Calculated properties

| crystal | space group | functional | electronic density of states at the Fermi level N(EF) [per eV per atom] |
|---|---|---|---|
| orthorhombic intermetallic ScNi₅ | Cmmm, no. 65 | r²SCAN | 0.71 |
| La2YZrP4 | P2/m | r²SCAN | 0.23 |
| orthorhombic intermetallic Sc₇Hf | Immm, no. 71 | r²SCAN | 1.11 |
| cubic strontium zinc oxide (Sr₃ZnO) | Pm-3m, no. 221 | r2SCAN+rVV10 | 0.75 |
| monoclinic intermetallic Hf₂CoIn | C2/m, no. 12 | r²SCAN | 0.76 |
| tetragonal intermetallic NiRh₄CuIn₂ | P4/mmm, no. 123 | r²SCAN | 0.47 |
| tetragonal Hf₄CO | I4₁md, no. 109 | r²SCAN | 0.29 |
| tetragonal lanthanum platinum tin antimonide (La₂Pt₄SnSb₃) | P-4m2, no. 115 | r²SCAN | 0.43 |